DFT results

Ta2Nb3VN6 (P-6m2) by PBEsol => unit cell volume (Z = 1) 121.5 Å³, volume per atom 10.12 Å³
M'-gadolinium tantalate by PBE => unit cell volume 155.3 Å³, number of atoms in the cell 12
Ti$_{2}$TaVO$_{8}$ (P1, no. 1) by PBE => unit cell volume (Z = 1) 132.0 Å³
SnSSe (P3m1, no. 156) by PBE+D3 => unit cell volume 149.8 Å³, number of formula units Z 2, volume per atom 24.97 Å³
Zn$_{3}$CrN$_{4}$ (P$\bar{4}$3m, no. 215) by r2SCAN => unit cell volume 89.92 Å³, number of atoms in the cell 8
Co$_{2}$GeSi (P2$_{1}$, no. 4) by SevenNet-0 (machine-learned potential) => unit cell volume 93.25 Å³, number of formula units Z 2
KSr$_{15}$Ir$_{8}$Ta$_{8}$O$_{48}$ (R3, no. 146) by r2SCAN => unit cell volume (hexagonal axes, Z = 3) 3026 Å³
RuCu (P4mm, no. 99) by PBEsol => unit cell volume (Z = 3) 75.14 Å³
OsInGa$_{2}$ (P4$_{2}$nm, no. 102) by r²SCAN+rVV10 => unit cell volume (Z = 4) 311.0 Å³
SrCu2Al3 (Cmcm) by r²SCAN+rVV10 => unit cell volume (24 atoms) 434.9 Å³
PdGeTe (F$\bar{4}$3m, no. 216) by AM05 => unit cell volume (Z = 4) 258.2 Å³
CaMgTl$_{2}$BrCl$_{5}$ (P1, no. 1) by PBEsol (remark: doubtful: the cells may differ in a second way, such as a distortion that only some of them made, so their differences needn't come from the stated change) => unit cell volume (Z = 1) 266.2 Å³, volume per atom 26.62 Å³